Computed values

When tetragonal VGaMgO4 (P4_1) is calculated with r²SCAN+U, the per-atom electron population of the occupied Ga(4s) states is 0.5, the Ga 4s-band center vs. VBM (occupied states) is -7.09 eV, the per-atom electron population of the occupied Ga(4p) states is 0.7, the Ga 4p-band center vs. VBM (occupied states) is -5.28 eV, the per-atom electron population of the occupied V(3d) states is 3.1 and the V 3d-band center vs. VBM (occupied states) is -2.06 eV.

We ran r²SCAN+rVV10 on C14H18N2OS (P-1) and found that its per-atom electron population of the occupied N(2p) states is 3.5, its N 2p-band center vs. VBM (occupied states) is -6.03 eV, its per-atom electron population of the occupied S(3p) states is 4.4 and its S 3p-band center vs. VBM (occupied states) is -1.30 eV.

When orthorhombic GaLi3Cs2S4 (Ibam) is calculated with r2SCAN meta-GGA, the per-atom electron population of the occupied Cs(5p) states is 6.0, the Cs 5p-band center vs. VBM (occupied states) is -7.62 eV, the per-atom electron population of the occupied Ga(4s) states is 0.9, the Ga 4s-band center vs. VBM (occupied states) is -6.77 eV, the per-atom electron population of the occupied Ga(4p) states is 1.8 and the per-atom electron population of the occupied S(3p) states is 5.1.

We ran r²SCAN+U on monoclinic UGaBaO5 (C2/c) and found that its per-atom electron population of the occupied Ba(5p) states is 5.9, its Ba 5p-band center vs. VBM (occupied states) is -11.25 eV, its per-atom electron population of the occupied Ga(4s) states is 0.6, its Ga 4s-band center vs. VBM (occupied states) is -6.49 eV, its per-atom electron population of the occupied Ga(4p) states is 0.8 and its Ga 4p-band center vs. VBM (occupied states) is -3.87 eV.

We ran r2SCAN meta-GGA on tetragonal Ga2RhNiCo2Mn2 (P-4m2) and found that its per-atom electron population of the occupied Mn(3d) states is 5.7, its mean energy of the filled manganese 3d states measured from the Fermi level is -2.38 eV, its per-atom electron population of the occupied Co(3d) states is 7.9, its mean energy of the filled cobalt 3d states measured from the Fermi level is -1.76 eV, its per-atom electron population of the occupied Ni(3d) states is 8.8 and its mean energy of the filled nickel 3d states measured from the Fermi level is -2.23 eV.

When tetragonal PtRh4La2Sb3 (P-4m2) is calculated with r2SCAN meta-GGA, the per-atom electron population of the occupied La(5d) states is 2.1, the mean energy of the filled lanthanum 5d states measured from the Fermi level is -2.68 eV, the per-atom electron population of the occupied La(4f) states is 0.2, the mean energy of the filled lanthanum 4f states measured from the Fermi level is -1.76 eV, the per-atom electron population of the occupied Rh(4d) states is 8.5 and the mean energy of the filled rhodium 4d states measured from the Fermi level is -2.53 eV.

We ran r²SCAN+rVV10 on triclinic C7H6ClNO5 (P-1) and found that its per-atom electron population of the occupied N(2p) states is 1.8, its N 2p-band center vs. VBM (occupied states) is -7.81 eV, its per-atom electron population of the occupied Cl(3p) states is 5.0 and its Cl 3p-band center vs. VBM (occupied states) is -2.68 eV.

We ran r2SCAN meta-GGA on orthorhombic In4AuPdBa2 (Amm2) and found that its per-atom electron population of the occupied Ba(5p) states is 6.0, its mean energy of the filled barium 5p states measured from the Fermi level is -14.04 eV, its per-atom electron population of the occupied Pd(4d) states is 9.4, its mean energy of the filled palladium 4d states measured from the Fermi level is -3.04 eV, its per-atom electron population of the occupied Au(5d) states is 9.6 and its mean energy of the filled gold 5d states measured from the Fermi level is -4.95 eV.

We ran r2SCAN meta-GGA on tetragonal RuLaGeSi2 (I4mm) and found that its per-atom electron population of the occupied La(5d) states is 2.2, its mean energy of the filled lanthanum 5d states measured from the Fermi level is -2.93 eV, its per-atom electron population of the occupied La(4f) states is 0.2, its mean energy of the filled lanthanum 4f states measured from the Fermi level is -1.78 eV, its per-atom electron population of the occupied Ru(4d) states is 7.6 and its mean energy of the filled ruthenium 4d states measured from the Fermi level is -2.65 eV.

When monoclinic V2InCs3Cl9 (C2/m) is calculated with r²SCAN+U+rVV10, the per-atom electron population of the occupied Cs(5p) states is 6.0, the Cs 5p-band center vs. VBM (occupied states) is -7.76 eV, the per-atom electron population of the occupied In(5s) states is 1.8, the In 5s-band center vs. VBM (occupied states) is -2.09 eV, the per-atom electron population of the occupied In(5p) states is 0.9 and the per-atom electron population of the occupied V(3d) states is 3.5.

We ran r2SCAN meta-GGA on monoclinic CoScAs (P2_1/m) and found that its per-atom electron population of the occupied Sc(3d) states is 2.0, its mean energy of the filled scandium 3d states measured from the Fermi level is -2.52 eV, its per-atom electron population of the occupied Co(3d) states is 7.9, its mean energy of the filled cobalt 3d states measured from the Fermi level is -1.90 eV, its per-atom electron population of the occupied As(4s) states is 1.5 and its mean energy of the filled arsenic 4s states measured from the Fermi level is -12.20 eV.

We ran r2SCAN meta-GGA on triclinic W2U2Cs2O13 (P-1) and found that its per-atom electron population of the occupied Cs(5p) states is 6.0, its Cs 5p-band center vs. VBM (occupied states) is -5.99 eV, its per-atom electron population of the occupied U(6d) states is 1.7, its U 6d-band center vs. VBM (occupied states) is -3.15 eV, its per-atom electron population of the occupied U(5f) states is 2.6 and its U 5f-band center vs. VBM (occupied states) is -1.58 eV.